compound  space group  method  result
Au₂CuAlTe₄  Aem2, no. 39  DFT-PBEsol  unit cell volume (32 atoms) 896.5 Å³; volume per atom 28.02 Å³
Ti₂Co₂Pd₂GaAl  P4̄m2, no. 115  HSE03  unit cell volume 112.4 Å³; number of atoms in the cell 8; volume per atom 14.05 Å³
ZnSn₃S₄  R3̄m, no. 166  DFT-PBE  unit cell volume (hexagonal axes) 547.3 Å³; number of atoms in the cell 24
Y3CoZn2  P4/mmm  SevenNet-0 (machine-learned potential)  unit cell volume (6 atoms) 128.9 Å³
AlWO₄  Cmmm, no. 65  r2SCAN+U  unit cell volume (12 atoms) 120.7 Å³; volume per atom 10.06 Å³
SrIn₂I₄  C2/m, no. 12  DFT-r2SCAN  unit cell volume 621.3 Å³; number of formula units Z 2
Ba₄SbBr₅  Immm, no. 71  vdW-DF-cx  unit cell volume (Z = 2) 826.0 Å³; volume per atom 41.30 Å³
MgYPt₂Al₂  P3̄m1, no. 164  MACE-MPA-0 (machine-learned potential)  unit cell volume 110.2 Å³; number of atoms in the cell 6
Ti4Ni2O  Fd-3m  DFT-HSE06  unit cell volume 1432 Å³; number of formula units Z 16
NaCu₃Sb₂  R3̄m, no. 166  DFT-r2SCAN  unit cell volume (hexagonal axes, Z = 3) 364.7 Å³; volume per atom 20.26 Å³
SrPd₃Cu₂  P6/mmm, no. 191  DFT-r2SCAN  unit cell volume (6 atoms) 104.6 Å³
Mg₄Ir₃Cu  I4/mmm, no. 139  DFT-r2SCAN  unit cell volume 236.3 Å³; number of formula units Z 2
AcPaO₄  I4₁/amd, no. 141  DFT-r2SCAN  unit cell volume 354.2 Å³; number of formula units Z 4
MnFe₂Co₂Ni₇  Amm2, no. 38  SevenNet-0 (machine-learned potential)  unit cell volume (24 atoms) 265.1 Å³
SrNb₂  P2₁/m, no. 11  DFT-r2SCAN  unit cell volume 1478 Å³; number of formula units Z 16
Sr₃PbTe₄  P4/mmm, no. 123  DFT-HSE06  unit cell volume (Z = 1) 294.7 Å³; volume per atom 36.84 Å³
Eu₂STe  P4/mmm, no. 123  DFT-PBEsol  unit cell volume (4 atoms) 112.9 Å³; volume per atom 28.22 Å³
fluorite-type PtIn₂  -  DFT (LDA)  unit cell volume (Z = 4) 253.2 Å³; volume per atom 21.10 Å³
rhombohedral Sb  R-3m  PBE+D3(BJ)  unit cell volume (hexagonal axes) 178.7 Å³; number of atoms in the cell 6
Sr₆Bi₃IBr₂  C2/m, no. 12  DFT-HSE06  unit cell volume (24 atoms) 947.2 Å³
FeSi2  P42/mnm  DFT-HSE06  unit cell volume 85.12 Å³; number of formula units Z 2
LaYIr₂Al  C2, no. 5  SevenNet-0 (machine-learned potential)  unit cell volume 216.6 Å³; number of atoms in the cell 10
SiSn  Fm3̄m, no. 225  DFT-r2SCAN  unit cell volume 177.4 Å³; number of formula units Z 4
beta-cristobalite-type GeO₂  I4̄2d, no. 122  DFT-PBE  unit cell volume (Z = 4) 194.7 Å³